First-principles data

According to r²SCAN, Ag2Al7 (P-31m) has an energy above hull of 30 meV/atom, a cohesive energy of 3.42 eV/atom, a states at Fermi level of 0.36 per eV per atom, an unenhanced Sommerfeld coefficient of 7.74 mJ/(mol K²) and a density of 4.59 g/cm³.
According to r²SCAN, NiPd2 (C2/m) has an energy above hull of 30 meV/atom, a cohesive energy of 4.27 eV/atom, a states at Fermi level of 0.66 per eV per atom, an unenhanced Sommerfeld coefficient of 4.65 mJ/(mol K²) and a density of 10.88 g/cm³.